r2SCAN run on Mg4In5Sn2 (P2/m, monoclinic) finished: shear modulus = 14.2 GPa, Young's modulus = 38.5 GPa, Poisson ratio = 0.36, density = 5.69 g/cm³, hydrostatic bulk modulus = 44.6 GPa, universal anisotropy index = 0.84
r2SCAN run on CrRh3As4 (Pm, monoclinic) finished: calculated band gap = 0.00 eV
LDA run on HfSn2NbS8 (C2/m) finished: density of states within about 0.4 eV of the Fermi level = 0.298 states/eV per atom
r2SCAN run on BaCaSbBr (R-3m, rhombohedral) (remark: without LO-TO splitting) finished: highest zone-center phonon = 183 cm⁻¹
r2SCAN+U shifted to the HSE06 gap run on Co2CrO5 (C2/c) finished: refractive index at long wavelengths = 2.99, electronic permittivity = 8.91, refractive index at 589 nm = 3.11, birefringence at long wavelengths = 0.779, birefringence at 589 nm = 1.276, onset of direct absorption at 1 per μm = 1.53 eV
r2SCAN run on Zr2FePtBi2 (I-42d, tetragonal) finished: elastic constant (C11) = 220 GPa, elastic constant (C12) = 89.2 GPa, elastic constant (C13) = 82.7 GPa, elastic constant (C33) = 225 GPa, elastic constant (C44) = 52.8 GPa, elastic constant (C66) = 43.2 GPa
r2SCAN with HSE06 band edges run on Ca2Al2O5 (Fmmm, orthorhombic), silicon dopant on an aluminum site (Si(Al)), Wyckoff site 8g, x = 0.32, y = 0, z = 0, growth conditions minimizing the defect's E_form (remark: further charges may be stable) finished: formation energy with Fermi level in mid gap = -0.09 eV
r2SCAN with HSE06 band edges run on Au2(Se2O5)(SeO3)2 (C2/c, monoclinic), oxygen vacancy (V(O)), Wyckoff position 8f (0.13, 0.05, 0.75) (remark: further charges may be stable) finished: transition level above valence band (+2/+1) = 1.13 eV, transition level below conduction band (+2/+1) = 1.85 eV, transition level above valence band (+1/0) = 1.62 eV, transition level below conduction band (+1/0) = 1.36 eV
r2SCAN run on DyRh3C (Pm-3m, cubic) finished: elastic constant (C11) = 332 GPa, elastic constant (C12) = 159 GPa, elastic constant (C44) = 81.2 GPa
r2SCAN run on Pd3PtIn4 (R-3m, rhombohedral) finished: nearest neighbours (Pd–In) = 2.79 Å, nearest neighbours (Pt–In) = 2.83 Å
r2SCAN run on Y2RhSnSi (C2/m, monoclinic) finished: elastic constant (C11) = 168 GPa, elastic constant (C12) = 69.2 GPa, elastic constant (C13) = 41.3 GPa, elastic constant (C22) = 169 GPa, elastic constant (C23) = 62.7 GPa, elastic constant (C33) = 167 GPa
r2SCAN+rVV10 run on SrSn3Te4 (Cmmm, orthorhombic) finished: energy above hull = 42 meV/atom, cohesive energy = 3.48 eV/atom, density = 5.94 g/cm³, formation energy with spin-orbit coupling = -0.667 eV/atom
r2SCAN+rVV10 run on LaGaI (P-3m1, trigonal) finished: volume = 32.2 Å³ per atom
r2SCAN run on Cs2W(O2)4 (P21/c, monoclinic) finished: energy above hull = 268 meV/atom, cohesive energy = 4.17 eV/atom, density = 4.79 g/cm³, formation energy with spin-orbit coupling = -1.249 eV/atom
SevenNet-0 (machine-learned potential) run on Si4NbC3N2 (R-3m, rhombohedral) finished: elastic constant C44 = 12.66 GPa, Poisson's ratio (Hill average) = 0.418
r2SCAN run on K2Sb2TeSe3 (P1) finished: volume = 35.6 Å³ per atom
r2SCAN+rVV10 run on Mn(C3H6O)2(SCN)2 (P-1, triclinic) finished: mean field temperature = 105 K, Curie Weiss temperature = -105 K, magnon bandwidth = 11 meV, fastest magnon speed = 9.4 km/s, slowest magnon speed = 0.35 km/s
r2SCAN+rVV10 run on Ba4PdP (C2/m) finished: plasma frequency = 1.66 eV, rms Fermi velocity = 3.03 ×10⁵ m/s, resistivity times mean free path = 58.2 ×10⁻¹⁶ Ω m², lowest plasma frequency = 1.47 eV, highest plasma frequency = 1.78 eV, resistivity times mean free path along best axis = 48.4 ×10⁻¹⁶ Ω m²
r2SCAN run on HgIn2Se2 (P-6m2, hexagonal) finished: calculated Kane energy of the transition across the least direct gap = 3.56 eV
HSE06 run on Mn3AsPo2 (I4/mmm, tetragonal) finished: calculated least direct gap = 1.06 eV
PBE0 run on α-quartz SiO2, carbon dopant on a silicon site adjacent to a potassium interstitial (C(Si)–K(i)) (remark: the host may rearrange around C_Si–K_i(-1); the host may rearrange around K_i(-1)) finished: binding energy (positive if they attract) (C_Si(0) + K_i(-1) → C_Si–K_i(-1)) = 2.20 eV
HSE06 run on AgBSe2 (P-1) finished: calculated layer band gap = 2.59 eV
r2SCAN run on carlfriesite (CaTe3O8) finished: distance to the next valence band = 0.00 eV
HSE06 + SOC run on FeB-type TiSi, conduction electrons finished: highest power factor over relaxation time (300 K) = 6.9 ×10¹⁰ W/(m K² s), highest power factor over relaxation time (600 K) = 18 ×10¹⁰ W/(m K² s), highest power factor over relaxation time (900 K) = 21 ×10¹⁰ W/(m K² s)
r2SCAN run on Ca3MnN3 (P63/m) finished: Neel temperature = 34 K, mean field temperature = 51 K, Curie Weiss temperature = -59 K, magnon bandwidth = 14 meV, fastest magnon speed = 5.5 km/s, slowest magnon speed = 4.6 km/s; vs observed: Ca3MnN3 (phase not stated): Néel temperature 85 K
r2SCAN run on Ag2MgF4 (Cmmm, orthorhombic) finished: formation energy = -2.25 eV per atom
LDA run on Ba3PtO4 (I4/mmm), Fe substituting for Pt, 1 in 4 (remark: doubtful: it includes the strain energy of another functional's geometry) finished: substitution energy = -0.29 eV
r2SCAN with HSE06's shift run on amorphous In41Sn35Ga24 oxide (remark: a learned potential made the glass) finished: refractive index at 633 nm = 2.065
PBEsol+DMFT at 600 K with a fixed double counting, paramagnetic run on La2Co3 (Cmce, orthorhombic) finished: paramagnet's gap by DMFT = 0.0 eV, mass enhancement by DMFT = 2.11, electronic heat capacity coefficient γ by DMFT, per formula unit = 61.9 mJ/(mol K²), largest instantaneous local moment along one axis by DMFT = 1.57 μB, paramagnet's largest lasting local moment along one axis by DMFT = 0.63 μB
r2SCAN with HSE06 band edges run on CuAu-I GaAlAs2, aluminum antisite on the gallium site (Al(Ga)), at the chemical potential limit most favorable to the defect finished: formation energy with Fermi level in mid gap = -0.01 eV
r2SCAN run on Gd3AgSiS7 (P63, hexagonal), Mössbauer signal from 155Gd nuclei finished: isomer shift against a source in SmPd3 (Gd) = 0.62 mm/s, quadrupole coupling (Gd) = -4.25 mm/s, field gradient Vzz (Gd) = -9.66 ×10²¹ V/m², field gradient's asymmetry (Gd) = 0.61
r2SCAN+rVV10 run on CsRb2LaBr6 (P21/c) finished: energy above hull = 59 meV/atom, cohesive energy = 3.66 eV/atom, density = 3.73 g/cm³